Computed values

PdSO4 (C2/c), hole trapped by its own lattice distortion
functional: r²SCAN
remark: no self-trapped carrier was found
EST: 0.00 eV

Ti2Pd2AlSb (I-42d), self-trapped electron
functional: r²SCAN
remark: no self-trapped carrier was found
EST: 0.00 eV